Simulation summary

| Compound | Symmetry | Method | Magnetic moment [Bohr magnetons per atom] |
|---|---|---|---|
| monoclinic Bi6NiRh2 | P21/c | DFT-r2SCAN | 0.00 |
| C12H12Ag2CoN8 | P-421c | r2SCAN+rVV10 | 0.09 |